First-principles data

Formula, Symmetry, Case, measured, Functional, Result
Sr₂ZnAl, R3m, -, -, r2SCAN+rVV10, energy above hull 18 meV/atom; cohesive energy 2.53 eV/atom; states at Fermi level 0.83 per eV per atom; unenhanced Sommerfeld coefficient 7.84 mJ/(mol K²); density 3.16 g/cm³
TiPtSi, Pnma, -, -, PBEsol+DMFT, electronic heat capacity coefficient γ 1.305 mJ/(mol K²)
Mg₂Fe₃Ga, R3̄m, -, -, PBEsol+DMFT, electronic heat capacity coefficient γ 98.88 mJ/(mol K²)
TiTaC2, I41/amd, -, -, "r2SCAN, harmonic", ratio of the lowest phonon gap's upper edge to its lower (1 if there is no gap) by r2SCAN 1.18; zero-point energy by r2SCAN 75.7 meV per atom; vibrational entropy at 298 K by r2SCAN 66.8 J/(mol K)
Ca₄CePa₃N₈, R3̄m, -, -, DFT-r2SCAN, energy above hull 60 meV/atom; cohesive energy 6.00 eV/atom; states at Fermi level 0.32 per eV per atom; unenhanced Sommerfeld coefficient 12.2 mJ/(mol K²); density 7.36 g/cm³; formation energy with spin-orbit coupling -1.661 eV/atom
NiGeWO₆, Pbcn, -, -, "PET-OMat, harmonic, on a structure that the potential relaxed and DFT didn't", ratio of the lowest phonon gap's upper edge to its lower (1 if there is no gap) by a learned potential 1; zero-point energy by a learned potential 72.5 meV per atom; vibrational entropy at 298 K by a learned potential 153.9 J/(mol K)
β-dirubidium oxalate (Rb2C2O4), -, -, -, DFT-r2SCAN, vibrational entropy (50 K) 31.2 J/(mol K); vibrational entropy (100 K) 82.4 J/(mol K); vibrational entropy (200 K) 156.0 J/(mol K); vibrational entropy (298 K) 207.2 J/(mol K); vibrational entropy (600 K) 313.6 J/(mol K); vibrational entropy (1000 K) 404.8 J/(mol K)
LaRuPbSi, P2₁/m, -, -, PBEsol+DMFT, electronic heat capacity coefficient γ 4.056 mJ/(mol K²)
CsCu₂F₄, I4₁/a, -, -, DFT-r2SCAN, energy above hull 92 meV/atom; cohesive energy 3.70 eV/atom; states at Fermi level 0.39 per eV per atom; unenhanced Sommerfeld coefficient 6.51 mJ/(mol K²); density 4.66 g/cm³
V₂WIr₅, Pbam, -, -, DFT-r2SCAN, energy above hull 61 meV/atom; cohesive energy 7.06 eV/atom; states at Fermi level 0.58 per eV per atom; unenhanced Sommerfeld coefficient 11.04 mJ/(mol K²); density 18.38 g/cm³; formation energy with spin-orbit coupling -0.442 eV/atom
PtNi4, I4/m, "-4.5% uniaxial strain along [110], other dimensions held", -, PBEsol+DMFT, electronic heat capacity coefficient γ 60.00 mJ/(mol K²)
cohenite (triiron carbide) (Fe3C), -, -, Sommerfeld coefficient = 6.24 mJ/(mol K²), PBEsol+DMFT, electronic heat capacity coefficient γ 42.00 mJ/(mol K²)
Mo₂RhIr, Pmmm, -, -, PBEsol+DMFT, electronic heat capacity coefficient γ 5.208 mJ/(mol K²)
LaMgCu, P6̄2m, -, -, DFT-r2SCAN, energy above hull 9 meV/atom; cohesive energy 3.34 eV/atom; states at Fermi level 0.90 per eV per atom; unenhanced Sommerfeld coefficient 6.36 mJ/(mol K²); density 5.25 g/cm³
aeschynite-type YCrWO₆, -, -, -, r2SCAN+U, vibrational entropy (50 K) 6.3 J/(mol K); vibrational entropy (100 K) 29.7 J/(mol K); vibrational entropy (200 K) 92.7 J/(mol K); vibrational entropy (298 K) 151.2 J/(mol K); vibrational entropy (600 K) 282.6 J/(mol K); vibrational entropy (1000 K) 391.5 J/(mol K)
YCuZn₄, P6̄m2, element: Zn, -, "r2SCAN, harmonic, at constant volume", harmonic heat capacity at 298 K by r2SCAN 143.4 J/(mol K)